{"formula": "Ca1 F5 Sb1", "sg": "No. 9", "xc": "r2SCAN meta-GGA", "frequency of the strongest IR mode [cm⁻¹]": 363, "integrated intensity of the strongest infrared absorption band [km/mol]": 483, "summed IR intensity ΣI_IR [km/mol]": 2345, "largest ωLO among the polar modes [cm⁻¹]": 557}